Simulation summary

Formula, Space group, Case, Theory, Remark, Result
ordered Ga0.875Al0.125P, "F-43m, #216", vanadium replacing Ga, "r2SCAN, against HSE06's band edges", -, donor depth below E_c 2.20 eV; distance of the deepest charge transition level from the closer band edge 0.49 eV; acceptor ionization energy 1.78 eV
Mg2TiGeO6, R3, interstitial F, "r2SCAN, against HSE06's band edges", -, donor depth below E_c 2.60 eV; acceptor ionization energy 2.44 eV; distance of the deepest charge transition level from the closer band edge 2.44 eV
ZnBeSi2N4, I-4, interstitial Ni, "r2SCAN, against HSE06's band edges", -, donor depth below E_c 1.14 eV; distance of the deepest charge transition level from the closer band edge 2.12 eV
MoS2, "P63/mmc, #194", Sn replacing S, "r2SCAN+rVV10, against HSE06's band edges", relaxed again to a volume 9% larger than its try's, donor depth below E_c 1.33 eV; acceptor ionization energy 0.67 eV; distance of the deepest charge transition level from the closer band edge 0.67 eV
GaBe2CuTe4, "I-4, #82", H interstitial defect, "r2SCAN, against HSE06's band edges", -, donor depth below E_c 0.87 eV; distance of the deepest charge transition level from the closer band edge 0.74 eV; acceptor ionization energy 0.74 eV; defect formation energy of interstitial hydrogen in the +1 charge state for E_F at the top of the valence band 1.42 eV
YAl2N3, Cmc21, interstitial As, "r2SCAN, against HSE06's band edges", -, donor depth below E_c 1.09 eV; acceptor ionization energy 2.30 eV; distance of the deepest charge transition level from the closer band edge 1.19 eV
RhBi7Br8, "P21/c, #14", Fe interstitial defect, "r2SCAN+rVV10, against HSE06's band edges", -, donor depth below E_c 0.62 eV; acceptor ionization energy 0.68 eV; distance of the deepest charge transition level from the closer band edge 0.64 eV
YBiO3, R3c, interstitial Zn, "r2SCAN, against HSE06's band edges", -, donor depth below E_c 1.57 eV; distance of the deepest charge transition level from the closer band edge 1.57 eV
NaInTe2, I4/mcm, interstitial H, "r2SCAN+rVV10, against HSE06's band edges", -, donor depth below E_c 0.07 eV; acceptor ionization energy 1.28 eV; distance of the deepest charge transition level from the closer band edge 0.07 eV; defect formation energy of interstitial hydrogen in the +1 charge state for E_F at the top of the valence band 0.81 eV